First-principles data

Within BEEF-vdW, MgCdZn2 (space group I4/mmm, #139) is found to have a cell volume V of 153.4 Å³, a number of atoms in the cell of 8 and a volume per atom of 19.18 Å³.

Within PET-OMat-S (machine-learned potential), Co4GeSi3 (space group P2_1, #4) is found to have a conventional cell volume of 194.4 Å³, a number of formula units Z of 2 and a volume per atom of 12.15 Å³.

Within r²SCAN, MoTa2VC2 (space group Pm, #6) is found to have a conventional cell volume (Z = 1) of 76.46 Å³.

CaSnSe2 (space group C2/m, #12) was studied in PBEsol, where its conventional cell volume equals 207.5 Å³, its number of atoms in the cell equals 8 and its volume per atom equals 25.94 Å³.